Simulation summary

## Br4K2Mn (I4/mmm)
r2SCAN+rVV10 results
remark: not the ground state
volume of the conventional unit cell: 448.6 Å³
number of atoms in the cell: 14
volume per atom: 32.05 Å³

## BiPtSr (P-6m2)
r2SCAN+rVV10 results
volume of the conventional unit cell (3 atoms): 82.56 Å³
volume per atom: 27.52 Å³

## LaNi2SiZn (I4mm)
GGA-PBEsol results
cell volume (10 atoms): 163.6 Å³

## Pd5Ti (F-43m)
GGA-PBEsol results
unit cell volume (Z = 4): 368.8 Å³

## Ru2PtNi (P-6m2)
GGA-PBEsol results
unit cell volume (4 atoms): 52.63 Å³
volume per atom: 13.16 Å³

## Sc2AlGaN4 (R3m)
GGA-PBEsol results
volume of the conventional unit cell (hexagonal axes, 24 atoms): 240.3 Å³

## Hf4ScTi (Amm2)
r²SCAN results
unit cell volume: 260.3 Å³
number of formula units Z: 2

## Ca4H14Mg3 (P-62m)
r²SCAN results
unit cell volume: 228.9 Å³
number of formula units Z: 1
volume per atom: 10.90 Å³

## NiPt2V (P4/mmm)
r²SCAN results
cell volume V (4 atoms): 54.48 Å³

## thorium(IV) carbide (P63/mmc)
GGA-PBEsol results
volume of the conventional unit cell (12 atoms): 221.0 Å³

## Ca4Sn2O (I41/amd)
r2SCAN+rVV10 results
cell volume (Z = 4): 670.0 Å³
volume per atom: 23.93 Å³

## OsAl2 (I4/mmm)
MACE-MPA-0 (a learned potential that was trained on PBE), at its own relaxed structure and not DFT's results
unit-cell volume: 82.68 Å³
number of atoms in the cell: 6
volume per atom: 13.78 Å³

## chalcopyrite CuInSe2 (I-42d)
GGA-PBEsol results
unit cell volume: 384.4 Å³
number of formula units Z: 4

## rock-salt CsF (Fm-3m)
r²SCAN results
volume of the conventional unit cell (8 atoms): 217.5 Å³

## Ag2GaLa3NiSn2 (Amm2)
SevenNet-l3i5 (machine-learned potential) results
volume of the unit cell: 446.7 Å³
number of atoms in the cell: 18
volume per atom: 24.82 Å³

## Lu2MgOY (P4/mmm)
GGA-PBEsol results
unit cell volume (5 atoms): 103.4 Å³